crystal & symmetry & theory & result \\
\hline
InAlSb2 & P3m1 & AM05 & unit cell volume (4 atoms) 128.3 Å³ \\
Cd₂BeS₂Te & P3m1, #156 & PBEsol & unit-cell volume 143.4 Å³; number of atoms in the cell 6 \\
K₃Na(TeO₃)₂ & P3̄, #147 & r2SCAN+rVV10 & unit cell volume (12 atoms) 219.8 Å³; volume per atom 18.32 Å³ \\
VTaC₂ & P6̄, #174 & revPBE & conventional cell volume 134.4 Å³; number of formula units Z 3 \\
zinc-blende ZnTe & - & Stillinger-Weber (force field) & cell volume V (8 atoms) 227.1 Å³ \\
Ga₃N₂P & Imm2, #44 & SevenNet-0 (machine-learned potential) & cell volume V (Z = 2) 178.0 Å³; volume per atom 14.83 Å³ \\
FeMn3B2 & Fmm2 & PET-OMat-S (machine-learned potential) & conventional cell volume 211.4 Å³; number of atoms in the cell 24 \\
Sn3Ge5 & Cm & PET-OMat-S (machine-learned potential) & cell volume 459.4 Å³; number of formula units Z 2 \\